First-principles data

* double perovskite Ba₂ZnMoO₆: PET-OMAD-S (machine-learned potential) unit cell volume (Z = 4) 526.8 Å³, volume per atom 13.17 Å³
* ordered In₀.₇₅Ga₀.₂₅As in R3m: r2SCAN meta-GGA unit cell volume (hexagonal axes) 649.8 Å³, number of atoms in the cell 24
* FeNbI₆ in P1: r2SCAN+U+rVV10 unit cell volume 288.9 Å³, number of atoms in the cell 8, volume per atom 36.11 Å³
* Cu2HgGeSeS2Te in Cm: r2SCAN meta-GGA unit cell volume (16 atoms) 364.9 Å³, volume per atom 22.81 Å³
* Fe2Ni3 in I4/mmm: DFT (PBE) unit cell volume (Z = 2) 112.0 Å³, volume per atom 11.20 Å³
* ordered Rh₂Al₀.₅Ga₀.₅Si₂ in C2/m: PET-MAD-S 1.6 (machine-learned potential) unit cell volume (20 atoms) 288.3 Å³
* LiBaH3 in Pm-3m: PBE+D4 unit cell volume (Z = 1) 62.09 Å³, volume per atom 12.42 Å³
* Mn₃CoB₄ in Pm: DFT (PBEsol) unit cell volume 63.57 Å³, number of atoms in the cell 8
* Pd₂VSe₄ in Pbam: r2SCAN meta-GGA unit cell volume (Z = 4) 572.3 Å³
* Sr₂MnWO₆ in P2₁/c: r2SCAN+rVV10 (remark: not the ground state) unit cell volume (20 atoms) 254.6 Å³, volume per atom 12.73 Å³
* Hf₂CN in Pm: DFT (PBE) unit cell volume 146.2 Å³, number of atoms in the cell 12, volume per atom 12.18 Å³
* PdSnF₈ in C2/m: r2SCAN meta-GGA unit cell volume 261.0 Å³, number of atoms in the cell 20